Calculated properties

When francium ytterbium fluoride (Fr2YbF6) (No. 189) is calculated with r²SCAN, the unit cell volume is 168.7 Å³ and the number of atoms in the cell is 9.
We ran MACE-MPA-0 (machine-learned potential) on intermetallic Ru3RhSn8 (No. 89) and found that its unit cell volume is 238.6 Å³, its number of atoms in the cell is 12 and its volume per atom is 19.88 Å³.
We ran r²SCAN on intermetallic Sc6MnGa5 (No. 71) and found that its unit cell volume (24 atoms) is 431.9 Å³ and its volume per atom is 18.00 Å³.
When ThAuIn (F-43m) is calculated with r²SCAN, the unit cell volume is 327.7 Å³ and the number of atoms in the cell is 12.
When ordered MoS1.5Se0.5 (No. 156) is calculated with GFN1-xTB (tight binding) (remark: doubtful: it relaxed to a cell whose proportions differ from the given one's by over 8%), the unit cell volume is 110.7 Å³, the number of atoms in the cell is 6 and the volume per atom is 18.46 Å³.
When cubic Cs3Sb (Fm-3m) is calculated with PBEsol, the unit cell volume is 739.7 Å³, the number of atoms in the cell is 16 and the volume per atom is 46.23 Å³.
When intermetallic Ca2La3Mg3 (No. 71) is calculated with r²SCAN, the unit cell volume (Z = 2) is 546.7 Å³.
We ran r²SCAN+rVV10 on CCl6Ho (No. 2) and found that its unit cell volume (80 atoms) is 2129 Å³ and its volume per atom is 26.61 Å³.